DFT results

selenium dioxide (SeO2) (Pmc21, #26), Pb-for-Se substitution (Pb_Se) (site 2 of 2), x_Pb = 25%; DFT-HSE06; computed largest energy gap near the Fermi level: 1.869 eV; computed highest occupied to lowest unoccupied eigenvalue gap: 1.869 eV
CrB-type yttrium monosilicide; DFT-r2SCAN; energy below which phonons contribute half of the electrical resistivity at 77 K: 18 meV
URh6Pb (P4/mmm); DFT-r2SCAN; minimum Rh–Rh interatomic distance: 2.76 angstrom; minimum uranium–rhodium bond distance d_min: 2.76 angstrom; minimum rhodium–lead bond distance d_min: 2.83 angstrom
LaMnInTe3 (Cmcm, #63); r2SCAN+rVV10; largest spin magnetic moment in an atom-centered sphere: 4.27 μB
Ba3SiBr2 (Immm); DFT-HSE06; computed band gap: 0.2 eV
Lu2CuAl3 (Cm); MACE-MPA-0 (machine-learned potential) (remark: without LO-TO splitting); highest optical phonon frequency at Γ: 332 cm⁻¹
NaTlTiF6 (P312, #149); DFT-r2SCAN; mean net atomic charge of Na from Bader analysis: 0.91 e; mean net atomic charge of Tl from Bader analysis: 0.94 e; mean net atomic charge of Ti from Bader analysis: 2.54 e; mean net atomic charge of F from Bader analysis: -0.73 e
Sr4PaN4 (C2/m); r2SCAN+rVV10; net magnetization: 0.0 μB per atom
Sc6Nb2C7H (Fm-3m, #225); DFT-r2SCAN; cell volume per atom: 12 Å³ per atom
C16H14CdN2O6 (C2/c, #15); r2SCAN+rVV10; energy above hull (E_hull): 163 meV atom⁻¹; atomization energy per atom: 5.10 eV/atom; theoretical density: 2.00 g/cm³
LaBrClI (Pm, #6), 3:3 superlattice; DFT-r2SCAN; E_form: -2.4 eV/atom
Pt5TlAs (P4/mmm, #123), conduction electrons; HSE06 with spin–orbit coupling; thermopower S with 1e+18 carriers/cm³ at 300 K: -2 μV K⁻¹; thermopower S with 1e+19 carriers/cm³ at 300 K: -2 μV K⁻¹; thermopower S with 1e+20 carriers/cm³ at 300 K: -2 μV K⁻¹; thermopower S with 1e+21 carriers/cm³ at 300 K: -4 μV K⁻¹
Zr6ON5 (C2/m); DFT-r2SCAN; elastic constant C11: 418 GPa; elastic constant C12: 150 GPa; elastic constant C13: 175 GPa; elastic constant C22: 416 GPa; elastic constant C23: 179 GPa; elastic constant C33: 393 GPa
Föppl-structure lithium peroxide; DFT-r2SCAN; static dielectric constant ε_0: 9
corundum (alumina), Ca–Mg complex (Ca_Al–Mg_Al); DFT-r2SCAN; binding energy E_b (Ca_Al[0] + Mg_Al[0] ⇌ (Ca_Al-Mg_Al)[0], positive = bound): 0.46 eV; binding energy E_b (Ca_Al[0] + Mg_Al[−1] ⇌ (Ca_Al-Mg_Al)[−1], positive = bound): 0.27 eV; binding energy E_b (Ca_Al[−1] + Mg_Al[−1] ⇌ (Ca_Al-Mg_Al)[−2], positive = bound): -0.47 eV
RbLiSi2O5 (P21, #4); DFT-r2SCAN; E_form: -2.8 eV/atom
Cu2CdSiSe4 (103) surface (I-42m, #121), Se-terminated, with Si beneath, from the bulk band edges; DFT-r2SCAN; surface ionization potential (IP): 5.2 eV
Mg3NiPt2In3 (P-62m, #189); DFT-r2SCAN; bulk resistivity times mean free path along the axis where the product is largest: 15.4 ×10⁻¹⁶ Ω m²
cesium aluminate (CsAlO2) (Fd-3m, #227), T/K = 300; DFT-r2SCAN; cubic force at classical thermal amplitudes (% of harmonic): 16; tunnelling contribution as a percentage of thermal conductivity: 18
Nb2MoSe6 (C2/m, #12); HISS; computed band gap: 0.0 eV
Zr4Au4AlGa3 (P-43m), +3% uniaxial strain along [001], other dimensions held; DFT-HSE06; computed band gap: 0.8 eV
SrCa5Po6 (C2/m, #12); r2SCAN+rVV10; Sr-site V_zz: 0.11 ×10²¹ V/m²; EFG asymmetry (Sr): 0.69; abs(C_Q) for Sr: 0.811 MHz; highest ν_NQR(Sr): 0.130 MHz
orthorhombic Ag3Sn(100) on top of hexagonal Sc5Si3(10-10); r2SCAN+rVV10; work of separation W_sep: 2.38 J m⁻²; shortest interatomic distance across the interface: 2.53 angstrom; ΔΦ (Ag3Sn relative to Sc5Si3): 1.37 eV
Rb2KEuI6 (C2/m); r2SCAN+rVV10; computed energy gap for the semiconducting spin direction: 4.39 eV